We ran Boltzmann equation in r2SCAN on tetragonal Pb4ZrTi3O12 (PZT 25/75) (I4mm) and found that its ratio of the best direction's lattice thermal conductivity to the worst's at 300 K by the Boltzmann equation in r2SCAN is 1.65, its lattice thermal conductivity in its worst direction at 300 K by the Boltzmann equation in r2SCAN is 1.43 W/(m K), its mean width of the phonons, as a share of their frequency, at 300 K by the Boltzmann equation in r2SCAN is 5.60 % and its mean lattice thermal conductivity in r2SCAN at 300 K is 2.1 W/(m K).